DFT results

| Formula | Space group | Functional | Bader partial charge averaged over K sites [e] | Bader partial charge averaged over Ag sites [e] | Bader partial charge averaged over Eu sites [e] | Bader partial charge averaged over Cl sites [e] |
|---|---|---|---|---|---|---|
| K2AgEuCl6 | R-3m | r²SCAN+rVV10 | 0.91 | 0.73 | 1.89 | -0.74 |